Simulation summary

With hybrid DFT (HSE06), we obtain for BeB2N2 in P3m1 a formation energy of -0.6 eV/atom.

With r²SCAN+rVV10, we obtain for AuSn2P in R-3m a formation energy of -0.1 eV/atom.

Calculations on NiCu2Hg in P4/mmm with DFT (LDA) yield a formation energy of 0.1 eV/atom.

With PET-OMAD-S (machine-learned potential), we obtain for In2PSb in R3m a formation energy of -0.1 eV/atom.